Simulation summary

DFT-LDA predicts that HfTiAg (I4mm, No. 107) has a cell volume V of 105.9 Å³ and a number of atoms in the cell of 6. r2SCAN+rVV10 predicts that InSbS3 (Pnma, No. 62) has a unit cell volume (20 atoms) of 473.4 Å³ and a volume per atom of 23.67 Å³.